{"compound": "CoRuF5", "space_group": "C2/c", "method": "r2SCAN+U", "cobalt electric field gradient (Vzz) [×10²¹ V/m²]": 6.98, "asymmetry parameter η of the Co EFG tensor": 0.58, "Co quadrupolar coupling magnitude [MHz]": 70.9, "highest-frequency Co NQR line [MHz]": 14.6, "ruthenium electric field gradient (Vzz) [×10²¹ V/m²]": -19.2, "asymmetry parameter η of the Ru EFG tensor": 0.35}
{"compound": "BaYPt2Zn2 intermetallic", "space_group": "P-3m1", "method": "DFT (r2SCAN)", "3d orbital population per Zn atom (occupied states)": 10, "occupied Zn 3d band center relative to the Fermi level [eV]": -7.41}